First-principles data

We ran rVV10 on a vanadium-on-Ta substitution (site 2 of 2) in 4H(b)-tantalum diselenide (25% V substitution) (remark: doubtful) and found that its spin polarisation near the Fermi level is -8.44 % and its net spin moment of the cell is 0.849 μB.

When neutral Va_Cu in intermetallic Nb₂Co₃Cu (R-3m, no. 166) (24 atoms per supercell) is calculated with HSE06 hybrid DFT, the spin polarisation near the Fermi level is 11.77 % and the largest spin moment on one atom is 2.069 μB.